{"compound": "In₂GeS", "space_group": "I-42d, no. 122", "method": "HISS", "unit cell volume [Å³]": 435.9, "number of atoms in the cell": 16, "volume per atom [Å³]": 27.24}
{"compound": "Cu₇Fe", "space_group": "Fm-3m, no. 225", "method": "MACE-MPA-0 (machine-learned potential)", "remark": "not the ground state", "unit cell volume (Z = 4) [Å³]": 387.9}